Computed values

Calculations on the CuCd2GaS4(11-2) surface (space group No. 8) with r2SCAN meta-GGA yield a surface energy of 0.4 J/m^2. With r2SCAN+rVV10 with HSE06 band edges, we obtain for the silver(III) oxide (110) (Fdd2)/cadmium cyanamide (01-12) (R-3m) interface, coincidence cell 2 a valence band offset ΔEv (positive if lower in CdCN2) of -0.240 eV and a conduction band offset ΔEc (positive if lower in CdCN2) of -2.14 eV.